Calculated properties

Li2Sc3P3S (space group P3m1) / a learned potential, harmonic, at constant volume, without any electrons' part, on a structure that the potential relaxed and DFT didn't / harmonic heat capacity at 298 K by a learned potential: 192.6 J/(mol K)
ZnScO (space group P-3) / PET-OMat, harmonic, at constant volume, on a structure that the potential relaxed and DFT didn't / harmonic heat capacity at 298 K by a learned potential: 64.5 J/(mol K)
rhombohedral Fe₃Sb₂ (space group R3̄m) / PET-OMat, harmonic, at constant volume, on a structure that the potential relaxed and DFT didn't / harmonic heat capacity at 298 K by a learned potential: 119.5 J/(mol K)
rhombohedral CI₁₂Zr₆ (space group R3̄), element: C / a learned potential, harmonic, at constant volume, on a structure that the potential relaxed and DFT didn't / harmonic heat capacity at 298 K by a learned potential: 446 J/(mol K)
orthorhombic CdO₃Zn₂ (space group Cmc2₁) / a learned potential, harmonic, at constant volume, without any electrons' part, on a structure that the potential relaxed and DFT didn't / harmonic heat capacity at 298 K by a learned potential: 120.6 J/(mol K)
monoclinic GeO₃Sr₂ (space group P2₁/c) / PET-MAD, harmonic, at constant volume, on a structure that the potential relaxed and DFT didn't / harmonic heat capacity at 298 K by a learned potential: 127.2 J/(mol K)
Ga2RuOS2 (space group Pc) / PET-MAD, harmonic, at constant volume, on a structure that the potential relaxed and DFT didn't / harmonic heat capacity at 298 K by a learned potential: 129.0 J/(mol K)
Sc2SbTe5 (space group Pm) / PET-MAD, harmonic, at constant volume, on a structure that the potential relaxed and DFT didn't / harmonic heat capacity at 298 K by a learned potential: 193.6 J/(mol K)
monoclinic Na₈GdGa₆Ge₅O₂₄(CH₄)(BH₄) (space group P2) / a learned potential, harmonic, at constant volume, without any electrons' part, on a structure that the potential relaxed and DFT didn't / harmonic heat capacity at 298 K by a learned potential: 929 J/(mol K)
cubic Ga₁₁Si₁₂Sr₄ (space group Pm3̄n), element: Sr / a learned potential, harmonic, at constant volume, without any electrons' part, on a structure that the potential relaxed and DFT didn't / harmonic heat capacity at 298 K by a learned potential: 616 J/(mol K)
CaSb2O6 (space group P-31m) / a learned potential, harmonic, at constant volume, without any electrons' part, on a structure that the potential relaxed and DFT didn't / harmonic heat capacity at 298 K by a learned potential: 161.1 J/(mol K)
orthorhombic N₆SiSr₇ (space group Pbcn) / a learned potential, harmonic, at constant volume, without any electrons' part, on a structure that the potential relaxed and DFT didn't / harmonic heat capacity at 298 K by a learned potential: 293 J/(mol K)
trigonal As₂Br₂MgSn₃ (space group P3̄m1) / PET-MAD, harmonic, at constant volume, on a structure that the potential relaxed and DFT didn't / harmonic heat capacity at 298 K by a learned potential: 193.6 J/(mol K)
monoclinic CoNb₂O₈Sn (space group C2) / a learned potential, harmonic, at constant volume, without any electrons' part, on a structure that the potential relaxed and DFT didn't / harmonic heat capacity at 298 K by a learned potential: 223 J/(mol K)
cubic aluminium nitride (AlN) (space group F4̄3m) / a learned potential, harmonic, at constant volume, on a structure that the potential relaxed and DFT didn't / harmonic heat capacity at 298 K by a learned potential: 29.4 J/(mol K) [experiment: AlN (P63mc): heat capacity = 30.2 J/(mol K) (300 K, tabulated as constant-volume specific heat)]
orthorhombic GeO₄Sn (space group Pbcn) / PET-MAD, harmonic, at constant volume, on a structure that the potential relaxed and DFT didn't / harmonic heat capacity at 298 K by a learned potential: 105.6 J/(mol K)
orthorhombic Ba₃InSb₄Y (space group Pnma) / PET-MAD, harmonic, at constant volume, on a structure that the potential relaxed and DFT didn't / harmonic heat capacity at 298 K by a learned potential: 220.5 J/(mol K)
orthorhombic KP₂PdRb (space group Cmcm) / a learned potential, harmonic, at constant volume, without any electrons' part, on a structure that the potential relaxed and DFT didn't / harmonic heat capacity at 298 K by a learned potential: 116.5 J/(mol K)
rhombohedral Ga₂MgS₂Se₂ (space group R3̄m) / a learned potential, harmonic, at constant volume, on a structure that the potential relaxed and DFT didn't / harmonic heat capacity at 298 K by a learned potential: 158.9 J/(mol K)
anti-Ruddlesden–Popper Bi₂Ca₄O, element: O / a learned potential, harmonic, at constant volume, on a structure that the potential relaxed and DFT didn't / harmonic heat capacity at 298 K by a learned potential: 163.1 J/(mol K)
orthorhombic As₃Co₂La (space group Pbcm) / PET-OMat, harmonic, at constant volume, on a structure that the potential relaxed and DFT didn't / harmonic heat capacity at 298 K by a learned potential: 141.6 J/(mol K)
monoclinic As₂Ba₂Sr (space group P2₁/c) / a learned potential, harmonic, at constant volume, without any electrons' part, on a structure that the potential relaxed and DFT didn't / harmonic heat capacity at 298 K by a learned potential: 122.0 J/(mol K)
orthorhombic BiMgNi₂ (space group Cmcm) / PET-OMat, harmonic, at constant volume, on a structure that the potential relaxed and DFT didn't / harmonic heat capacity at 298 K by a learned potential: 94.4 J/(mol K)
monoclinic Fe₂HfLa (space group P2/m) / PET-OMat, harmonic, at constant volume, on a structure that the potential relaxed and DFT didn't / harmonic heat capacity at 298 K by a learned potential: 95.2 J/(mol K)
hexagonal AlNbZr (space group P6₃/mmc) / PET-MAD, harmonic, at constant volume, on a structure that the potential relaxed and DFT didn't / harmonic heat capacity at 298 K by a learned potential: 68.4 J/(mol K)
Ge2TeS6 (space group C2) / PET-MAD, harmonic, at constant volume, on a structure that the potential relaxed and DFT didn't / harmonic heat capacity at 298 K by a learned potential: 200.7 J/(mol K)
triclinic AuGd₂PdSe₅ (space group P1̄) / PET-OMat, harmonic, at constant volume, on a structure that the potential relaxed and DFT didn't / harmonic heat capacity at 298 K by a learned potential: 216.9 J/(mol K)
triclinic HfPS₆Sb (space group P1̄) / PET-MAD, harmonic, at constant volume, on a structure that the potential relaxed and DFT didn't / harmonic heat capacity at 298 K by a learned potential: 198.9 J/(mol K)
monoclinic Ba₃FeN₄Ti (space group C2/m) / PET-OMat, harmonic, at constant volume, on a structure that the potential relaxed and DFT didn't / harmonic heat capacity at 298 K by a learned potential: 188.1 J/(mol K)
orthorhombic Co₂GeSn₂ (space group Pmma) / PET-MAD, harmonic, at constant volume, on a structure that the potential relaxed and DFT didn't / harmonic heat capacity at 298 K by a learned potential: 117.0 J/(mol K)
hexagonal AlZr₂ (space group P6₃/m) / a learned potential, harmonic, at constant volume, without any electrons' part, on a structure that the potential relaxed and DFT didn't / harmonic heat capacity at 298 K by a learned potential: 69.6 J/(mol K)
tetragonal CoMoNiS₄ (space group I4̄2d) / PET-OMat, harmonic, at constant volume, on a structure that the potential relaxed and DFT didn't / harmonic heat capacity at 298 K by a learned potential: 151.9 J/(mol K)